monoclinic BaAs2 (space group Pc) by HSE06 + spin-orbit coupling => thermoelectric power of the undoped crystal at 600 K -289 μV K⁻¹, thermoelectric power of the undoped crystal at 900 K -197 μV K⁻¹
orthorhombic Ba2Bi2O7 (space group Imma) by r²SCAN + spin-orbit coupling (remark: The undoped crystal's own electrons and holes change the coefficient by 10 μV/K or more up to 10¹⁸ per cm³ at 600 K and up to 10²⁰ at 900 K, and the second set's often at heavier doping and lower temperature too. Those values, of which some even have their sign reversed, hang on the gap, and on giving electrons and holes the same relaxation time. r2SCAN usually makes a gap too narrow. HSE06 gives these bands a gap of 1.47 eV) => thermoelectric power of the undoped crystal at 600 K -396 μV K⁻¹, thermoelectric power of the undoped crystal at 900 K -291 μV K⁻¹
monoclinic SrAuScTe3 (space group P21/m) by HSE06 + spin-orbit coupling => thermoelectric power of the undoped crystal at room temperature 188 μV K⁻¹, thermoelectric power of the undoped crystal at 600 K 55 μV K⁻¹
AuAlTe2 (space group Pccm) by HSE06 + spin-orbit coupling => undoped thermopower at 900 K with ∇T along a 60 μV K⁻¹, Seebeck tensor component S_bb at 900 K without doping -514 μV K⁻¹, S_c (undoped, 900 K) -28 μV K⁻¹
monoclinic Pd2P2O7 (space group C2/c) by r²SCAN + spin-orbit coupling (remark: The undoped crystal's own electrons and holes change the coefficient by 10 μV/K or more up to 10¹⁹ per cm³ at 900 K, and the second set's often at heavier doping and lower temperature too. Those values, of which some even have their sign reversed, hang on the gap, and on giving electrons and holes the same relaxation time. r2SCAN usually makes a gap too narrow. HSE06 gives these bands a gap of 2.85 eV; The holes are so heavy that they may hop rather than move in bands, which the calculation assumes) => thermoelectric power of the undoped crystal at 600 K -873 μV K⁻¹, thermoelectric power of the undoped crystal at 900 K -609 μV K⁻¹
monoclinic CuScSeS (space group C2/m) by HSE06 + spin-orbit coupling => undoped Seebeck coefficient along the best-conducting direction at 900 K 326 μV K⁻¹, Seebeck coefficient S of the undoped material at 900 K along the axis of second-highest conductivity -127 μV K⁻¹, intrinsic thermopower along the third most conductive direction at 900 K 635 μV K⁻¹
SrMgBiF (space group P4/nmm) by HSE06 + spin-orbit coupling => undoped thermopower at 600 K with ∇T along a -56 μV K⁻¹, undoped thermopower at 900 K with ∇T along a -33 μV K⁻¹, S_c (undoped, 600 K) -770 μV K⁻¹, S_c (undoped, 900 K) -620 μV K⁻¹
orthorhombic SnS (space group Pnma) by HSE06 + spin-orbit coupling => undoped thermopower at 600 K with ∇T along a -844 μV K⁻¹, undoped thermopower at 900 K with ∇T along a -645 μV K⁻¹, Seebeck tensor component S_bb at 600 K without doping -217 μV K⁻¹, Seebeck tensor component S_bb at 900 K without doping -94 μV K⁻¹, S_c (undoped, 600 K) -382 μV K⁻¹, S_c (undoped, 900 K) -282 μV K⁻¹
tetragonal YAgOTe (space group P4/nmm) by r²SCAN + spin-orbit coupling => thermoelectric power of the undoped crystal at 900 K 219 μV K⁻¹
ZnGa2Se4 (space group P-42m) by r²SCAN + spin-orbit coupling => undoped thermopower at 900 K with ∇T along a -555 μV K⁻¹, S_c (undoped, 900 K) -664 μV K⁻¹
monoclinic SrRh2(SeO3)4 (space group P2/m) by r²SCAN + spin-orbit coupling => thermoelectric power of the undoped crystal at 900 K -285 μV K⁻¹
rhombohedral La6CrO12 (space group R-3) by r²SCAN + spin-orbit coupling (remark: The undoped crystal's own electrons and holes change the coefficient by 10 μV/K or more up to 10¹⁹ per cm³ at 900 K, and the second set's often at heavier doping and lower temperature too. Those values hang on the gap, and on giving electrons and holes the same relaxation time. r2SCAN usually makes a gap too narrow. HSE06 gives these bands a gap of 2.03 eV; The holes are so heavy that they may hop rather than move in bands, which the calculation assumes) => undoped thermopower at 600 K with ∇T along a 736 μV K⁻¹, undoped thermopower at 900 K with ∇T along a 539 μV K⁻¹, S_c (undoped, 600 K) 537 μV K⁻¹, S_c (undoped, 900 K) 449 μV K⁻¹
orthorhombic NbRhGe (space group Pnma) by r²SCAN + spin-orbit coupling (remark: The undoped crystal's own electrons and holes change the coefficient by 10 μV/K or more up to 10²¹ per cm³ at 300 K, up to 10²¹ at 600 K and up to 10²¹ at 900 K, and the second set's often at heavier doping and lower temperature too. Those values hang on the overlap, and on giving electrons and holes the same relaxation time. HSE06 gives these bands no gap) => undoped thermopower at room temperature with ∇T along a 20 μV K⁻¹, undoped thermopower at 600 K with ∇T along a 28 μV K⁻¹, undoped thermopower at 900 K with ∇T along a 29 μV K⁻¹, Seebeck tensor component S_bb at room temperature without doping 13 μV K⁻¹, Seebeck tensor component S_bb at 600 K without doping 6 μV K⁻¹, Seebeck tensor component S_bb at 900 K without doping 3 μV K⁻¹
monoclinic PdSeO4 (space group C2/c) by r²SCAN + spin-orbit coupling (remark: The undoped crystal's own electrons and holes change the coefficient by 10 μV/K or more up to 10¹⁸ per cm³ at 900 K, and the second set's often at heavier doping and lower temperature too. Those values hang on the gap, and on giving electrons and holes the same relaxation time. r2SCAN usually makes a gap too narrow. HSE06 gives these bands a gap of 3.26 eV; The holes are so heavy that they may hop rather than move in bands, which the calculation assumes) => thermoelectric power of the undoped crystal at 900 K -263 μV K⁻¹
monoclinic Ga3AsTe2Se (space group Cm) by r²SCAN + spin-orbit coupling (remark: The undoped crystal's own electrons and holes change the coefficient by 10 μV/K or more up to 10¹⁸ per cm³ at 900 K, and the second set's often at heavier doping and lower temperature too. Those values hang on the gap, and on giving electrons and holes the same relaxation time. r2SCAN usually makes a gap too narrow. HSE06 gives these bands a gap of 1.31 eV) => undoped Seebeck coefficient along the best-conducting direction at 600 K -114 μV K⁻¹, undoped Seebeck coefficient along the best-conducting direction at 900 K -108 μV K⁻¹, Seebeck coefficient S of the undoped material at 600 K along the axis of second-highest conductivity -685 μV K⁻¹, Seebeck coefficient S of the undoped material at 900 K along the axis of second-highest conductivity -522 μV K⁻¹, intrinsic thermopower along the third most conductive direction at 600 K -746 μV K⁻¹, intrinsic thermopower along the third most conductive direction at 900 K -543 μV K⁻¹
delafossite-type CuNbN2 by r²SCAN + spin-orbit coupling (remark: The undoped crystal's own electrons and holes change the coefficient by 10 μV/K or more up to 10¹⁸ per cm³ at 600 K and up to 10¹⁹ at 900 K, and the second set's often at heavier doping and lower temperature too. Those values hang on the gap, and on giving electrons and holes the same relaxation time. r2SCAN usually makes a gap too narrow. HSE06 gives these bands a gap of 1.12 eV) => thermoelectric power of the undoped crystal at room temperature -3 μV K⁻¹, thermoelectric power of the undoped crystal at 600 K -10 μV K⁻¹, thermoelectric power of the undoped crystal at 900 K -27 μV K⁻¹
tetragonal AgAlSiTe4 (space group I-4) by r²SCAN + spin-orbit coupling => thermoelectric power of the undoped crystal at 600 K -168 μV K⁻¹, thermoelectric power of the undoped crystal at 900 K -158 μV K⁻¹
monoclinic Zr2TiPd4As4 (space group Pm) by HSE06 + spin-orbit coupling => undoped Seebeck coefficient along the best-conducting direction at room temperature -8 μV K⁻¹, undoped Seebeck coefficient along the best-conducting direction at 600 K -15 μV K⁻¹, undoped Seebeck coefficient along the best-conducting direction at 900 K -18 μV K⁻¹, Seebeck coefficient S of the undoped material at room temperature along the axis of second-highest conductivity 9 μV K⁻¹, Seebeck coefficient S of the undoped material at 600 K along the axis of second-highest conductivity 17 μV K⁻¹, Seebeck coefficient S of the undoped material at 900 K along the axis of second-highest conductivity 27 μV K⁻¹
monoclinic CoAs2 by HSE06 + spin-orbit coupling => undoped Seebeck coefficient along the best-conducting direction at room temperature 64 μV K⁻¹, undoped Seebeck coefficient along the best-conducting direction at 600 K 41 μV K⁻¹, undoped Seebeck coefficient along the best-conducting direction at 900 K -22 μV K⁻¹, Seebeck coefficient S of the undoped material at room temperature along the axis of second-highest conductivity -3 μV K⁻¹, Seebeck coefficient S of the undoped material at 600 K along the axis of second-highest conductivity -57 μV K⁻¹, Seebeck coefficient S of the undoped material at 900 K along the axis of second-highest conductivity 22 μV K⁻¹
monoclinic ordered Bi2Te2.5Se0.5 (space group C2/m) by r²SCAN + spin-orbit coupling (remark: The undoped crystal's own electrons and holes change the coefficient by 10 μV/K or more up to 10²¹ per cm³ at 300 K, up to 10²¹ at 600 K and up to 10²¹ at 900 K, and the second set's often at heavier doping and lower temperature too. Those values, of which some even have their sign reversed, hang on the overlap, and on giving electrons and holes the same relaxation time. r2SCAN can close a real gap. HSE06 gives these bands no gap) => undoped Seebeck coefficient along the best-conducting direction at room temperature -19 μV K⁻¹, undoped Seebeck coefficient along the best-conducting direction at 600 K -32 μV K⁻¹, undoped Seebeck coefficient along the best-conducting direction at 900 K -49 μV K⁻¹, Seebeck coefficient S of the undoped material at room temperature along the axis of second-highest conductivity -16 μV K⁻¹, Seebeck coefficient S of the undoped material at 600 K along the axis of second-highest conductivity -35 μV K⁻¹, Seebeck coefficient S of the undoped material at 900 K along the axis of second-highest conductivity -59 μV K⁻¹
monoclinic Sn2TeSe6 (space group C2/m) by HSE06 + spin-orbit coupling => thermoelectric power of the undoped crystal at room temperature -196 μV K⁻¹, thermoelectric power of the undoped crystal at 600 K -109 μV K⁻¹, thermoelectric power of the undoped crystal at 900 K -81 μV K⁻¹
orthorhombic CdSiAsP (space group I212121) by HSE06 + spin-orbit coupling => thermoelectric power of the undoped crystal at 900 K -325 μV K⁻¹
monoclinic SrP3 (space group C2/m) by HSE06 + spin-orbit coupling => intrinsic thermopower along the third most conductive direction at room temperature -482 μV K⁻¹, intrinsic thermopower along the third most conductive direction at 600 K -278 μV K⁻¹, intrinsic thermopower along the third most conductive direction at 900 K -226 μV K⁻¹
monoclinic Bi3SeS3 (space group P21/m) by r²SCAN + spin-orbit coupling (remark: The undoped crystal's own electrons and holes change the coefficient by 10 μV/K or more up to 10²¹ per cm³ at 300 K, up to 10²¹ at 600 K and up to 10²¹ at 900 K, and the second set's often at heavier doping and lower temperature too. Those values, of which some even have their sign reversed, hang on the overlap, and on giving electrons and holes the same relaxation time. r2SCAN can close a real gap. HSE06 gives these bands no gap) => intrinsic thermopower along the third most conductive direction at room temperature -15 μV K⁻¹, intrinsic thermopower along the third most conductive direction at 600 K -32 μV K⁻¹, intrinsic thermopower along the third most conductive direction at 900 K -49 μV K⁻¹